Calculated properties

Crystal	Space group	Method	Result
CaAlC2	C2/m	r²SCAN+rVV10	unit-cell volume (Z = 4) 218.7 Å³
NTiZr	Cmmm, #65	r²SCAN	unit-cell volume (Z = 4) 170.2 Å³; volume per atom 14.18 Å³
AsCuZn	F4̄3m, #216	r²SCAN+rVV10	unit-cell volume 188.8 Å³; number of atoms in the cell 12
Tl2SnTe	I-42d	GGA-PBEsol	unit-cell volume (Z = 4) 613.2 Å³
Cu2ZnMnIn2O6	Pm	r²SCAN+U	unit-cell volume 161.0 Å³; number of atoms in the cell 12
NbS₄W	Pm, #6	PBE+D3(BJ)	unit-cell volume (6 atoms) 106.8 Å³
MoNb₂O₈	P1, #1	r²SCAN+rVV10	unit-cell volume (Z = 1) 153.7 Å³
CsO₄Rb₂Tc	I4̄2m, #121	GGA-PBEsol	unit-cell volume 340.9 Å³; number of formula units Z 2
Al₄AsP₃	R3m, #160	LAK	unit-cell volume (hexagonal axes) 514.1 Å³; number of formula units Z 3
C₆H₃N₅O₆	Pca2₁, #29	r²SCAN+rVV10	unit-cell volume 847.2 Å³; number of formula units Z 4; volume per atom 10.59 Å³
Cd₂CuGaS₂Se₂	Cm, #8	r²SCAN+rVV10	unit-cell volume 389.0 Å³; number of atoms in the cell 16
AlBaGaS₄	P4/nbm, #125	r²SCAN+rVV10	unit-cell volume 355.5 Å³; number of formula units Z 2